Simulation summary

Sn3InO (space group Pm-3m); MACE-MPA-0 (machine-learned potential); maximum phonon frequency at Γ (simulation cell): 307.8 cm-1
As2 Ge1 Se2 Sn1 (space group Pnna, no. 52); r2SCAN+D3(BJ); maximum phonon frequency at Γ (simulation cell): 303.9 cm-1; energy of mixing ΔE_mix (reference states: GeAsSe and SnAsSe, both in space group Pnna): 6.301 meV atom⁻¹
InCl2Br (space group C2/m); HSE06+D3; maximum phonon frequency at Γ (simulation cell): 279.9 cm-1